[PBE] Hf3CrMn2 (Fd-3m): unit cell volume (Z = 16) = 1587 Å³